Calculated properties

ordered W₀.₅Mo₀.₅Te₂ in Cmm2, electrons in the conduction band by HSE06 + SOC -> Seebeck coefficient at 300 K and a carrier concentration of 1e+18 cm⁻³ -510 uV/K, Seebeck coefficient at 300 K and a carrier concentration of 1e+19 cm⁻³ -318 uV/K, Seebeck coefficient at 300 K and a carrier concentration of 1e+20 cm⁻³ -165 uV/K, Seebeck coefficient at 300 K and a carrier concentration of 1e+21 cm⁻³ -63 uV/K
post-perovskite MgGeO₃ in Cmcm, holes in the valence band by HSE06 + SOC -> Seebeck coefficient at 300 K and a carrier concentration of 1e+18 cm⁻³ 645 uV/K, Seebeck coefficient at 300 K and a carrier concentration of 1e+19 cm⁻³ 448 uV/K, Seebeck coefficient at 300 K and a carrier concentration of 1e+20 cm⁻³ 257 uV/K, Seebeck coefficient at 300 K and a carrier concentration of 1e+21 cm⁻³ 123 uV/K
TlCuPS₃ in P2₁/c, electrons in the conduction band by HSE06 + SOC -> Seebeck coefficient at 300 K and a carrier concentration of 1e+18 cm⁻³ -414 uV/K, Seebeck coefficient at 300 K and a carrier concentration of 1e+19 cm⁻³ -223 uV/K, Seebeck coefficient at 300 K and a carrier concentration of 1e+20 cm⁻³ -81 uV/K, Seebeck coefficient at 300 K and a carrier concentration of 1e+21 cm⁻³ -43 uV/K
glaserite-type K₃Na(SeO₄)₂ in P3̄m1, electrons in the conduction band by r²SCAN + SOC -> Seebeck coefficient at 300 K and a carrier concentration of 1e+18 cm⁻³ -420 uV/K, Seebeck coefficient at 300 K and a carrier concentration of 1e+19 cm⁻³ -228 uV/K, Seebeck coefficient at 300 K and a carrier concentration of 1e+20 cm⁻³ -77 uV/K
ordered Hg₀.₈Zn₀.₂Te in R3m, holes in the valence band by r²SCAN + SOC (remark: The undoped crystal's own electrons and holes change the coefficient by 10 μV/K or more up to 10¹⁹ per cm³ at 300 K, up to 10¹⁹ at 600 K and up to 10²⁰ at 900 K, and the second set's often at heavier doping and lower temperature too. Those values, of which some even have their sign reversed, hang on the overlap, and on giving electrons and holes the same relaxation time. r2SCAN can close a real gap) -> Seebeck coefficient at 300 K and a carrier concentration of 1e+18 cm⁻³ -10 uV/K, Seebeck coefficient at 300 K and a carrier concentration of 1e+19 cm⁻³ 127 uV/K, Seebeck coefficient at 300 K and a carrier concentration of 1e+20 cm⁻³ 70 uV/K, Seebeck coefficient at 300 K and a carrier concentration of 1e+21 cm⁻³ 26 uV/K
CaSnO₃ in Imma, holes in the valence band by HSE06 + SOC -> Seebeck coefficient at 300 K and a carrier concentration of 1e+18 cm⁻³ 630 uV/K, Seebeck coefficient at 300 K and a carrier concentration of 1e+19 cm⁻³ 434 uV/K, Seebeck coefficient at 300 K and a carrier concentration of 1e+20 cm⁻³ 250 uV/K, Seebeck coefficient at 300 K and a carrier concentration of 1e+21 cm⁻³ 143 uV/K
ordered Mg₀.₅Zn₀.₅Se in P3m1, holes in the valence band by HSE06 + SOC -> Seebeck coefficient at 300 K and a carrier concentration of 1e+18 cm⁻³ 503 uV/K, Seebeck coefficient at 300 K and a carrier concentration of 1e+19 cm⁻³ 312 uV/K, Seebeck coefficient at 300 K and a carrier concentration of 1e+20 cm⁻³ 156 uV/K, Seebeck coefficient at 300 K and a carrier concentration of 1e+21 cm⁻³ 45 uV/K
BaSb₂Xe₅F₂₂ in Fmmm, holes in the valence band by HSE06 + SOC (remark: The holes are so heavy that they may hop rather than move in bands, which the calculation assumes) -> Seebeck coefficient at 300 K and a carrier concentration of 1e+18 cm⁻³ 684 uV/K, Seebeck coefficient at 300 K and a carrier concentration of 1e+19 cm⁻³ 486 uV/K, Seebeck coefficient at 300 K and a carrier concentration of 1e+20 cm⁻³ 286 uV/K, Seebeck coefficient at 300 K and a carrier concentration of 1e+21 cm⁻³ 72 uV/K
RbAlF₄ in P4/mmm, electrons in the conduction band by HSE06 + SOC -> Seebeck coefficient at 300 K and a carrier concentration of 1e+18 cm⁻³ -404 uV/K, Seebeck coefficient at 300 K and a carrier concentration of 1e+19 cm⁻³ -213 uV/K, Seebeck coefficient at 300 K and a carrier concentration of 1e+20 cm⁻³ -69 uV/K
AlNbO₄ in P2/c, holes in the valence band by r²SCAN + SOC -> Seebeck coefficient at 300 K and a carrier concentration of 1e+18 cm⁻³ 716 uV/K, Seebeck coefficient at 300 K and a carrier concentration of 1e+19 cm⁻³ 518 uV/K, Seebeck coefficient at 300 K and a carrier concentration of 1e+20 cm⁻³ 320 uV/K, Seebeck coefficient at 300 K and a carrier concentration of 1e+21 cm⁻³ 138 uV/K
ordered In₁.₅Ga₀.₅O₃ in R3̄, holes in the valence band by HSE06 + SOC -> Seebeck coefficient at 300 K and a carrier concentration of 1e+18 cm⁻³ 763 uV/K, Seebeck coefficient at 300 K and a carrier concentration of 1e+19 cm⁻³ 565 uV/K, Seebeck coefficient at 300 K and a carrier concentration of 1e+20 cm⁻³ 366 uV/K, Seebeck coefficient at 300 K and a carrier concentration of 1e+21 cm⁻³ 164 uV/K
Y₃InO₆ in R3̄, electrons in the conduction band by HSE06 + SOC -> Seebeck coefficient at 300 K and a carrier concentration of 1e+18 cm⁻³ -392 uV/K, Seebeck coefficient at 300 K and a carrier concentration of 1e+19 cm⁻³ -203 uV/K, Seebeck coefficient at 300 K and a carrier concentration of 1e+20 cm⁻³ -63 uV/K